Computed values

Ca3Al2O6 (P21, monoclinic) by r²SCAN -> density 2.98 g/cm³, energy above competing phases 84 meV/atom, cohesive energy 5.98 eV/atom; vs measured: Ca3Al2O6 (cubic, Pa-3): density 3.04 g/cm³ (298 K)
Sc8Ni2Ru (C2/m, monoclinic) by r²SCAN -> density 4.44 g/cm³, energy above competing phases -2 meV/atom, cohesive energy 4.68 eV/atom, states at Fermi level 1.10 per eV per atom
CaTi2Te5 (Cm, monoclinic) by r²SCAN -> density 5.18 g/cm³, energy above competing phases 51 meV/atom, cohesive energy 3.90 eV/atom, states at Fermi level 0.32 per eV per atom
AgAu5Sn4Sb4 (P-1, triclinic) by GGA-PBEsol -> density 10.23 g/cm³, mean distance to the nearest neighbour 2.740 Å, lattice constant a 6.720 Å, lattice constant b 6.795 Å, lattice constant c 8.474 Å, mean distance from Au to its 7 nearest neighbours 2.825 Å
Ba4TiRu3O12 (R-3m) by r²SCAN -> density 6.72 g/cm³, energy above competing phases 3 meV/atom, cohesive energy 5.69 eV/atom
amorphous Co64B15Fe12Zr9 by r²SCAN (remark: a learned potential made the glass) -> density 8.06 g/cm³
a-Al18.2Si13.8Zr4.4O63.6 by r2SCAN+rVV10 (remark: a learned potential made the glass) -> density 3.02 g/cm³
Ta5Ge (P-3, trigonal) by r²SCAN -> density 15.49 g/cm³, energy above competing phases 55 meV/atom, cohesive energy 7.44 eV/atom, states at Fermi level 0.78 per eV per atom
SnIn2Se4 (R-3m), R-3m order with 20% unlike pairs by r2SCAN+rVV10 -> density 6.117 g/cm³, mean distance to the nearest neighbour 2.743 Å, lattice constant a 4.001 Å, lattice constant c 78.05 Å
Cu2Ta4O11 (C2/c, monoclinic) by r2SCAN+U -> density 8.16 g/cm³, energy above competing phases 24 meV/atom
Sr6ScRu2O12 (C2/m, monoclinic) by r²SCAN -> density 5.42 g/cm³
LaSbTe (P4/nmm) by LDA -> density 7.33 g/cm³, energy above competing phases -92 meV/atom, states at Fermi level 0.21 per eV per atom
Hf2N2Po (Immm, orthorhombic) by r²SCAN -> density 9.97 g/cm³, energy above competing phases 32 meV/atom, cohesive energy 6.40 eV/atom
a-B21.4Mg10.9Si5.5Ca4.2O58.1 by r2SCAN+rVV10 (remark: a learned potential made the glass) -> density 2.53 g/cm³
Ba7NiW8O32 (P1) by B3LYP -> density 5.98 g/cm³, energy above competing phases 28 meV/atom
MgNbPd6 (Fm-3m, cubic) by r²SCAN -> density 10.36 g/cm³, energy above competing phases 29 meV/atom, cohesive energy 4.59 eV/atom, states at Fermi level 0.23 per eV per atom